compound	space group	method	result
BaSrAl3GaO8	P3	evGW@r²SCAN	theoretical VBM–CBM gap 7.21 eV
monoclinic TlAgScCl5	C2/c, monoclinic	r²SCAN+rVV10	formation energy -1.71 eV per atom
GdRe4Si2	Pnnm	r2SCAN	modulus of rigidity 113 GPa; E 294 GPa; negative ratio of transverse to axial strain 0.30; mass density 14.1 g/cm3; bulk modulus −V(∂P/∂V) 251 GPa; A^U 0.67
NiSi2O5	Pbcn	r²SCAN+U	formation energy -2.61 eV per atom